DFT results

With HSEsol+SOC, we obtain for IrPb [No. 63] a volume of the conventional unit cell (8 atoms) of 161.3 Å³. With r2SCAN meta-GGA, we obtain for Mg3ZnTe4 [Cmmm] a unit cell volume (16 atoms) of 415.6 Å³ and a volume per atom of 25.97 Å³. With r2SCAN+rVV10, we obtain for K<sub>3</sub>PaS<sub>6</sub>Sn<sub>2</sub> [No. 12] a volume of the conventional unit cell of 642.0 Å³ and a number of atoms in the cell of 24. Calculations on rhombohedral germanium(II) telluride with DFT (PBEsol) yield a cell volume V (hexagonal axes, 6 atoms) of 164.2 Å³.